Simulation summary

DFT-PBEsol run on La3C2 [P-3m1] finished: ΔEf = -0.05 eV/atom
r2SCAN+rVV10 run on RbLiZrTe3 [P21/m] finished: ΔEf = -1.18 eV/atom
vdW-DF2 run on RuCu3 [Cmmm] finished: ΔEf = 0.15 eV/atom
DFT-PBEsol run on C40 CrSi2 [P6222] (remark: doubtful: it includes the strain energy of another functional's geometry) finished: ΔEf = -0.47 eV/atom [experiment: formation enthalpy -24 kcal/mol (C40)]
DFT-r2SCAN run on Mn2Ni9Al [P4/mmm] finished: ΔEf = -0.27 eV/atom
DFT-r2SCAN run on Sc2Pd2Au [C2/c] finished: ΔEf = -0.83 eV/atom
DFT-r2SCAN run on BaRh2Zn2 [Fddd] finished: ΔEf = -0.35 eV/atom
DFT-r2SCAN run on Nd3Ni4As4 [Immm] finished: ΔEf = -1.03 eV/atom
DFT-r2SCAN run on Zr4ZnGaN2 [P-6m2] finished: ΔEf = -1.17 eV/atom
r2SCAN+SOC run on PtAl4Ge [P4/mmm] finished: ΔEf = -0.51 eV/atom
r2SCAN+rVV10 run on NaMgAs [P4/nmm] finished: ΔEf = -0.79 eV/atom
DFT-r2SCAN run on LaV3O9 [P21/m] finished: ΔEf = -2.84 eV/atom
r2SCAN+rVV10 run on AgSn2Se3S [R-3m] finished: ΔEf = -0.35 eV/atom
r2SCAN+rVV10 run on YSe3 [Cmcm] finished: ΔEf = -1.38 eV/atom
r2SCAN+rVV10 run on SrIn2I8 [I422] finished: ΔEf = -0.93 eV/atom
DFT-r2SCAN run on NaAlW2O8 [C2/c] finished: ΔEf = -2.52 eV/atom
DFT-PBEsol run on LiCu2Ge [Fm-3m] finished: ΔEf = -0.20 eV/atom
MACE-MPA-0 (machine-learned potential) run on spinel CdCr2S4 [Fd-3m] finished: ΔEf = -0.69 eV/atom
DFT-r2SCAN run on Fr3LiF4 [C2/m] finished: ΔEf = -2.85 eV/atom
r2SCAN+rVV10 run on calcite-type GaBO3 finished: ΔEf = -2.40 eV/atom
DFT-r2SCAN run on ZrCrGe2 [Pbam] finished: ΔEf = -0.48 eV/atom
r2SCAN+rVV10 run on CdAlGeAs3 [C2] finished: ΔEf = -0.28 eV/atom
r2SCAN+rVV10 run on Na(NH3)I [P21/m] finished: ΔEf = -0.73 eV/atom
r2SCAN+D3(BJ) run on Ga6P2AsSb3 [P3m1] (remark: doubtful: it includes the strain energy of another functional's geometry) finished: ΔEf = -0.28 eV/atom